Computed values

According to revPBE, tetragonal SiS2 in I-42d has a volume of the unit cell of 292.8 Å³ and a number of formula units Z of 4.
According to r²SCAN+U+rVV10, K2TlCu2Cl6 in C2/m has a volume of the unit cell (22 atoms) of 621.7 Å³.
At the r²SCAN+rVV10 level, tricesium arsenide (Cs3As) in R-3 shows a volume of the unit cell (hexagonal axes, 72 atoms) of 6698 Å³.
According to r2SCAN, CuMgHfNb7O21 in P1 has a volume of the unit cell (31 atoms) of 342.9 Å³.